We ran r²SCAN+rVV10 on amorphous In₂₀Ge₁₄Se₅₀S₁₆ (remark: a learned potential made the glass; this method failed its lab check; its conductivities tend to be low) and found that its κ at room temperature in the Allen-Feldman model is 0.168 W/m-K and its heat diffusivity at room temperature is 0.123 mm²/s. We ran r²SCAN+rVV10 on amorphous Ge20Sb12Se68 (remark: a learned potential made the glass; this method failed its lab check; its conductivities tend to be low) and found that its κ at room temperature in the Allen-Feldman model is 0.141 W/m-K and its heat diffusivity at room temperature is 0.110 mm²/s. When amorphous Ga7Se93 is calculated with r²SCAN+rVV10 (remark: a learned potential made the glass; this method failed its lab check; its conductivities tend to be low), the κ at room temperature in the Allen-Feldman model is 0.140 W/m-K and the heat diffusivity at room temperature is 0.108 mm²/s. We ran r²SCAN+rVV10 on amorphous (SiO₂)₀.₂₂(ZrO₂)₀.₁₈(ZnO)₀.₀₆(TeO₂)₀.₅₄ (remark: a learned potential made the glass; this method failed its lab check; its conductivities tend to be low) and found that its κ at room temperature in the Allen-Feldman model is 0.528 W/m-K and its heat diffusivity at room temperature is 0.262 mm²/s.